Simulation summary

* GaP (gallium phosphide), complex of Ga-site Cd and Ga-site Si: HSE06 pair binding energy (positive = bound) for p-type limit, E<sub>F</sub> = E<sub>v</sub> 0.39 eV, pair binding energy (positive = bound) for E<sub>F</sub> = E<sub>v</sub> + E<sub>g</sub>/2 0.39 eV, pair binding energy (positive = bound) for n-type limit, E<sub>F</sub> = E<sub>c</sub> 0.39 eV, pair binding energy (positive = bound) for neutral defects 2.63 eV
* monoclinic zirconia, complex of Zr-site Y and interstitial H: PBE0 pair binding energy (positive = bound) for (Y<sub>Zr</sub>-H<sub>i</sub>)<sup>+1</sup> formed from Y<sub>Zr</sub><sup>0</sup> + H<sub>i</sub><sup>+1</sup> 0.20 eV, pair binding energy (positive = bound) for (Y<sub>Zr</sub>-H<sub>i</sub>)<sup>0</sup> formed from Y<sub>Zr</sub><sup>-1</sup> + H<sub>i</sub><sup>+1</sup> 0.34 eV, pair binding energy (positive = bound) for (Y<sub>Zr</sub>-H<sub>i</sub>)<sup>-2</sup> formed from Y<sub>Zr</sub><sup>-1</sup> + H<sub>i</sub><sup>-1</sup> -0.10 eV
* cubic yttrium oxide, complex of a native O interstitial and a native O interstitial: r2SCAN (remark: O_i–O_i(-4) is lower with its parts further apart) pair binding energy (positive = bound) for (O<sub>i</sub>-O<sub>i</sub>)<sup>-4</sup> formed from O<sub>i</sub><sup>-2</sup> + O<sub>i</sub><sup>-2</sup> -1.30 eV
* HfZrO<sub>4</sub> (HZO) (Pc), complex of Zr-site La and Hf-site Mg, an ordered alloy: r2SCAN (remark: the host may rearrange around La_Zr–Mg_Hf(-1); the host may rearrange around Mg_Hf(0)) pair binding energy (positive = bound) for (La<sub>Zr</sub>-Mg<sub>Hf</sub>)<sup>-1</sup> formed from La<sub>Zr</sub><sup>-1</sup> + Mg<sub>Hf</sub><sup>0</sup> 1.08 eV